First-principles data

At the r2SCAN+rVV10 level, rocksalt UO shows a magnetic moment of 2.13 μB/formula unit.

At the r2SCAN+U level, W(PO₄)F (#15) shows a magnetic moment of 0.00 μB/formula unit.

According to r²SCAN, Sc₃ZnC (#221) has a magnetic moment of 0.88 μB/formula unit.

According to r²SCAN, K₄BiVCl₁₂ (#166) (remark: doubtful; another spin order may be lower) has a magnetic moment of 1.12 μB/formula unit.